Pb3V2O8 in R-3m | r2SCAN shifted to the HSE06 gap | refractive index at long wavelengths 2.31 | electronic permittivity 5.35 | refractive index at 589 nm 2.40 | birefringence at long wavelengths 0.036 | birefringence at 589 nm 0.029 | Abbe number 21
PbInBr2F in Pmmn | r2SCAN shifted to the HSE06 gap + SOC | refractive index at long wavelengths 2.30 | electronic permittivity 5.27 | refractive index at 589 nm 2.50 | birefringence at long wavelengths 0.162 | birefringence at 589 nm 0.223 | onset of direct absorption at 1 per μm 2.70 eV
CdCoIO6 in P312 | r2SCAN shifted to the HSE06 gap | refractive index at long wavelengths 2.09 | electronic permittivity 4.35 | refractive index at 589 nm 2.15 | birefringence at long wavelengths 0.173 | birefringence at 589 nm 0.201 | Abbe number 24
CuAl<sub>5</sub>Te<sub>8</sub> in P-42m | r2SCAN+rVV10 shifted to the HSE06 gap | refractive index at long wavelengths 2.76 | electronic permittivity 7.62 | refractive index at 589 nm 3.10 | birefringence at long wavelengths 0.078 | birefringence at 589 nm 0.138 | onset of direct absorption at 1 per μm 2.09 eV
Rb<sub>6</sub>SeBr<sub>2</sub>Cl<sub>2</sub> in C2/m | r2SCAN+rVV10 shifted to the HSE06 gap | refractive index at long wavelengths 1.62 | electronic permittivity 2.62 | refractive index at 589 nm 1.69 | birefringence at long wavelengths 0.025 | birefringence at 589 nm 0.060 | onset of direct absorption at 1 per μm 2.53 eV
manganese(IV) oxide in R-3m | r2SCAN+U+rVV10 shifted to the HSE06 gap | refractive index at long wavelengths 2.48 | electronic permittivity 6.13 | refractive index at 589 nm 2.62 | birefringence at long wavelengths 0.509 | birefringence at 589 nm 0.581 | Abbe number 13 [lab value: MnO2 (phase not stated): refractive index 2.4]
C<sub>6</sub>H<sub>4</sub>CuN<sub>6</sub>O<sub>2</sub> in P2<sub>1</sub>/m | r2SCAN+rVV10 shifted to the HSE06 gap | refractive index at long wavelengths 1.69 | electronic permittivity 2.87 | refractive index at 589 nm 1.72 | birefringence at long wavelengths 0.131 | birefringence at 589 nm 0.136 | Abbe number 31
Ag3CrF6 in R-3c | r2SCAN+U shifted to the HSE06 gap | refractive index at long wavelengths 1.67 | electronic permittivity 2.79 | refractive index at 589 nm 1.69 | birefringence at long wavelengths 0.022 | birefringence at 589 nm 0.024 | Abbe number 39